Simulation summary

La5Cu4AgAl15 (space group I4), no spin; DFT (r2SCAN); ρ: 4.88 g cm⁻³; E_coh: 4.18 eV/atom; electronic density of states at the Fermi level N(EF): 0.289 per eV per atom
melt-quenched amorphous Ge20Si20Te60 (at.%); r2SCAN+rVV10 (remark: a learned potential made the glass); mass density: 4.744 g cm⁻³; E: 20.455 GPa; mean coordination number (MCN): 2.777; average nearest-neighbor bond length: 2.587 angstrom; ΔEf: 0.037 eV/atom
Ti2AlN (space group P63/mmc); DFT (r2SCAN); ρ: 4.35 g cm⁻³; decomposition energy (negative if stable): -41 meV per atom; E_coh: 5.72 eV/atom; electronic density of states at the Fermi level N(EF): 0.46 per eV per atom; vs experimental value: density 4.29 g/cm³ (H phase, from X-ray lattice parameters)
ilmenite-type MnMgO3; DFT (r2SCAN); ρ: 4.39 g cm⁻³; decomposition energy (negative if stable): -6 meV per atom; E_coh: 5.15 eV/atom
In5Sc4MgTe10 (space group C2/m); r2SCAN+rVV10; ρ: 5.74 g cm⁻³; decomposition energy (negative if stable): 34 meV per atom; E_coh: 3.77 eV/atom; electronic density of states at the Fermi level N(EF): 0.11 per eV per atom
melt-quenched amorphous Si0.51Al0.3La0.19O0.896N0.573; a learned potential; mass density: 3.708 g cm⁻³; atomic density: 77.458 atoms/nm³; average cation coordination number: 4.676
In2TiZr (space group P4/mmm); DFT (r2SCAN); ρ: 7.40 g cm⁻³
Ruddlesden-Popper Fe3Sr4O10; DFT (r2SCAN); ρ: 5.53 g cm⁻³; decomposition energy (negative if stable): -3 meV per atom; E_coh: 5.30 eV/atom; electronic density of states at the Fermi level N(EF): 0.11 per eV per atom
Ni4Pa3Si4 (space group Immm); DFT (r2SCAN); ρ: 9.63 g cm⁻³; decomposition energy (negative if stable): -12 meV per atom; E_coh: 5.86 eV/atom; electronic density of states at the Fermi level N(EF): 0.75 per eV per atom
AuCuAgRb4F11 (space group P4_2/mmc); r2SCAN+U; ρ: 4.73 g cm⁻³; decomposition energy (negative if stable): 51 meV per atom
Ni2ZrGe2 (space group I4/mmm); DFT (r2SCAN); ρ: 8.024 g cm⁻³; average nearest-neighbor distance: 2.438 angstrom; lattice constant a: 3.837 angstrom; cell parameter along the c axis: 9.949 angstrom; average nearest-neighbor distance around Ge (CN = 5): 2.328 angstrom
melt-quenched amorphous Si0.73Ta0.14Al0.13O1.29N0.477; a learned potential; mass density: 3.389 g cm⁻³; atomic density: 73.652 atoms/nm³; average cation coordination number: 4.155
WGa9 (space group C2/m); DFT (r2SCAN); ρ: 6.97 g cm⁻³; decomposition energy (negative if stable): 81 meV per atom; E_coh: 3.32 eV/atom; electronic density of states at the Fermi level N(EF): 0.20 per eV per atom
PtPd4Co2Mn (space group Fmm2); DFT (r2SCAN); ρ: 11.58 g cm⁻³; average nearest-neighbor distance: 2.681 angstrom; lattice constant a: 5.445 angstrom; lattice parameter b: 8.874 angstrom; cell parameter along the c axis: 9.418 angstrom; average distance from the Pd site to its 12 nearest neighbors: 2.723 angstrom
scandium oxyiodide (space group P2_1/c); r2SCAN+rVV10; ρ: 4.60 g cm⁻³; E_coh: 5.67 eV/atom
LiTaCoGa (space group F-43m); r2SCAN+rVV10; ρ: 10.48 g cm⁻³; E_coh: 4.77 eV/atom